Simulation summary

In3ThCl7 (Cm)
functional: hybrid DFT (HSE06)
calculated minimum direct energy gap: 3.63 eV
bandgap calculated with spin–orbit coupling (SOC): 3.35 eV
calculated lowest direct energy gap with spin–orbit effects: 3.61 eV

Ba3PoO6 (P2_1/c, #14)
functional: DFT (r2SCAN)
5p orbital population per Ba atom (occupied states): 5.9
VBM-referenced center of mass of the occupied Ba 5p partial DOS: -10.53 eV
6p orbital population per Po atom (occupied states): 1.3
VBM-referenced center of mass of the occupied Po 6p partial DOS: -3.88 eV
2p orbital population per O atom (occupied states): 5.2
VBM-referenced center of mass of the occupied O 2p partial DOS: -1.34 eV

Ti3WRh2 (P4/mmm, #123)
functional: DFT (r2SCAN)
wavelength of the reflectance dip: 430 nm
reflectivity at the dip wavelength: 46 %

Mg6Se5S (C2/m, #12), F substituting for Se (F_Se), 4g (0, 0.33, 0)
functional: r²SCAN with HSE06 band edges
(+/0) thermodynamic transition level above the valence band edge: 2.76 eV
donor ionization energy (+/0): 0.01 eV

KAuS (Cmcm, #63)
functional: r²SCAN+rVV10
K a-axis RMS displacement at 298 K: 0.168 Å
RMS atomic displacement (K, b axis, 298 K): 0.151 Å
root-mean-square displacement of potassium along the c axis at 298 K: 0.187 Å
Au a-axis RMS displacement at 298 K: 0.154 Å
RMS atomic displacement (Au, b axis, 298 K): 0.138 Å
root-mean-square displacement of gold along the c axis at 298 K: 0.149 Å

C10H5BrCl2N2 (P2_1, #4)
functional: r²SCAN+rVV10
calculated minimum direct energy gap: 3.62 eV

Hf3ZrN (C2/m)
functional: DFT (r2SCAN)
ΔE_f: -0.84 eV atom⁻¹

romarchite (tin monoxide), C substituting for O (C_O), growth conditions most conducive to defect formation
functional: r²SCAN+rVV10 with HSE06 band edges
remark: further charges may be stable
defect formation energy ΔH_D,q (q = -1, E_F = E_V): 3.51 eV
defect formation energy ΔH_D,q (q = -2, E_F = E_V): 3.70 eV

SrAl4O7 (strontium dialuminate) (C2/c, #15), +2% uniaxial deformation along [010], cell otherwise fixed
functional: r²SCAN+D4
calculated band gap: 4.28 eV
observed: SrAl4O7 (C2/c): optical gap = 5.11 eV (powder, doped with 15% Dy3+, combustion synthesis, UV absorption)

GeTeSe glass (atomic ratio Ge:Te:Se = 36:28:36)
functional: r²SCAN+rVV10
remark: a learned potential made the glass; this method failed its lab check; its conductivities tend to be low
Allen-Feldman thermal conductivity at 300 K: 0.142 W/mK
thermal diffusivity D at T = 300 K: 0.111 mm²/s

Ti3NbV2(PO4)6 (R3, #146)
functional: r²SCAN+U
stiffness coefficient c15: 1.3 GPa

Hf13.8Al12Si9.5O64.7 glass
functional: r²SCAN+rVV10
remark: a learned potential made the glass
isochoric specific heat capacity from harmonic phonons at 100 K: 0.150 J/g·K
isochoric specific heat capacity from harmonic phonons at 150 K: 0.236 J/g·K
isochoric specific heat capacity from harmonic phonons at 200 K: 0.308 J/g·K
isochoric specific heat capacity from harmonic phonons at 250 K: 0.365 J/g·K
isochoric specific heat capacity from harmonic phonons at 300 K: 0.411 J/g·K
isochoric specific heat capacity from harmonic phonons at 400 K: 0.474 J/g·K